Computed values

According to r2SCAN+rVV10, tetragonal La₁₆OsPd₁₅Sb₃₂ (I-42m) has a cell volume of 3272 Å³, a number of atoms in the cell of 128 and a volume per atom of 25.56 Å³.
At the GGA-PBEsol level, GaAl2As3 (P3m1) shows a cell volume V of 137.2 Å³, a number of atoms in the cell of 6 and a volume per atom of 22.86 Å³.
According to r2SCANh, monoclinic Li₄Ba₃Ti₂N₆ (C2/m) has a conventional cell volume of 442.2 Å³ and a number of formula units Z of 2.
According to r2SCAN meta-GGA, orthorhombic HgZnSSe (Pmm2) has a unit-cell volume of 96.82 Å³ and a number of atoms in the cell of 4.
At the HSE06 hybrid DFT level, Ga5N4As (R3m) shows a unit-cell volume (hexagonal axes, 30 atoms) of 397.9 Å³.
At the SevenNet-0 (machine-learned potential) level, orthorhombic SnGe₂O₆ (C222) shows a volume of the conventional unit cell of 335.8 Å³ and a number of formula units Z of 2.
At the PET-OMAD-S (machine-learned potential) level, trigonal HfTiRuN₃ (P3m1) shows a unit cell volume of 60.26 Å³ and a number of formula units Z of 1.
According to r2SCAN meta-GGA, orthorhombic BaSrNi₂Ru₂Ge₄ (C222) has a conventional cell volume (20 atoms) of 396.2 Å³.